Simulation summary

With PET-OMAD-S (machine-learned potential), we obtain for YCo₂B₂ (space group No. 139) a unit cell volume of 114.4 Å³ and a number of formula units Z of 2.

Calculations on KSe (space group P-62m) with PET-OMat-S (machine-learned potential) yield a unit cell volume (12 atoms) of 432.9 Å³ and a volume per atom of 36.07 Å³.

With r²SCAN+rVV10, we obtain for Hg₂As₃Cl (space group No. 15) a unit cell volume (24 atoms) of 592.6 Å³ and a volume per atom of 24.69 Å³.

With PBEsol, we obtain for InAl₄AsSb₄ (space group No. 160) a unit cell volume (hexagonal axes) of 868.2 Å³ and a number of formula units Z of 3.

Calculations on W2CuPd3 (space group Pmm2) with PBEsol yield a unit cell volume of 85.27 Å³ and a number of atoms in the cell of 6.

With r2SCAN, we obtain for Sr₂MgAg₁₆ (space group No. 160) a unit cell volume (hexagonal axes, 57 atoms) of 1147 Å³.

Calculations on MnSbS₂Cl (space group No. 62) with r²SCAN+rVV10 yield a unit cell volume (20 atoms) of 457.4 Å³.

Calculations on Fe₈Ga₃O₁₆ (space group No. 36) with r²SCAN+U yield a unit cell volume of 1151 Å³ and a number of formula units Z of 4.

With r2SCAN, we obtain for Co₃GaGe₂ (space group No. 191) a unit cell volume (Z = 1) of 82.38 Å³.

Calculations on PbSi5Ge6 (space group P3m1) with PBE yield a unit cell volume of 283.4 Å³ and a number of formula units Z of 1.

Calculations on Cd4SeTe3 (space group Cm) with r2SCAN yield a unit cell volume of 537.8 Å³ and a number of formula units Z of 2.

Calculations on Ta3NbSe8 (space group R-3m) with r²SCAN+D3(BJ) yield a unit cell volume (hexagonal axes, 36 atoms) of 808.5 Å³.

Calculations on GeSn2N4 (space group Pm) with PBE yield a unit cell volume of 214.7 Å³, a number of formula units Z of 2 and a volume per atom of 15.34 Å³.

Calculations on LuFeC₂ (space group No. 38) with r2SCAN yield a unit cell volume of 92.40 Å³, a number of atoms in the cell of 8 and a volume per atom of 11.55 Å³.

Calculations on Mg₂Mo₃O₈ (space group No. 186) with r²SCAN+U yield a unit cell volume of 285.2 Å³, a number of formula units Z of 2 and a volume per atom of 10.97 Å³.

Calculations on Au₂TlAl₃ (space group No. 166) with r2SCAN yield a unit cell volume (hexagonal axes) of 754.9 Å³ and a number of atoms in the cell of 36.

With vdW-DF-cx, we obtain for GeSi6C (space group Cm) a unit cell volume (Z = 2) of 286.3 Å³.

Calculations on GeO₂ (space group No. 15) with rigid-ion Morse (force field) yield a unit cell volume of 681.7 Å³, a number of atoms in the cell of 48 and a volume per atom of 14.20 Å³.

With EAM (force field), we obtain for PtAu₂Cu₉ (space group No. 164) a unit cell volume of 151.5 Å³ and a number of atoms in the cell of 12.

Calculations on Tl₃LuInAlCl₁₈ (space group No. 18) with r²SCAN+rVV10 yield a unit cell volume (48 atoms) of 1337 Å³.

With r2SCAN, we obtain for Nb₈Rh₂₃Al (space group No. 123) a unit cell volume (32 atoms) of 463.4 Å³ and a volume per atom of 14.48 Å³.

With SevenNet-l3i5 (machine-learned potential), we obtain for Co6Al5Ga3 (space group Pm) a unit cell volume (14 atoms) of 185.4 Å³.

Calculations on NaTaWN₄ (space group No. 62) with r2SCAN yield a unit cell volume of 324.2 Å³, a number of formula units Z of 4 and a volume per atom of 11.58 Å³.

With PET-OMat-S (machine-learned potential), we obtain for CoNiPt2 (space group P4/mmm) a unit cell volume of 53.55 Å³, a number of atoms in the cell of 4 and a volume per atom of 13.39 Å³.

Calculations on PbSnSeTe (space group P21/m) with SOGGA11 yield a unit cell volume of 234.5 Å³, a number of atoms in the cell of 8 and a volume per atom of 29.31 Å³.

Calculations on TiIn2 (space group Pbam) with r2SCAN yield a unit cell volume (12 atoms) of 249.1 Å³.

With r2SCAN, we obtain for KRuO3 (space group R-3) a unit cell volume (hexagonal axes, 30 atoms) of 431.3 Å³ and a volume per atom of 14.38 Å³.

With AM05, we obtain for VMoO5 (space group P4/n) a unit cell volume (Z = 2) of 207.2 Å³.

With r²SCANh, we obtain for LiSiSe₂ (space group No. 2) a unit cell volume (24 atoms) of 557.8 Å³.

Calculations on NpAu₂Ge₂ (space group No. 139) with PBEsol (remark: not the ground state) yield a unit cell volume of 193.2 Å³, a number of atoms in the cell of 10 and a volume per atom of 19.32 Å³.

With GFN1-xTB (tight binding), we obtain for InGaAl₃As₅ (space group No. 160) a unit cell volume (hexagonal axes) of 686.1 Å³, a number of formula units Z of 3 and a volume per atom of 22.87 Å³.

With r²SCAN+rVV10, we obtain for alpha-PbO₂ a unit cell volume of 162.2 Å³ and a number of atoms in the cell of 12.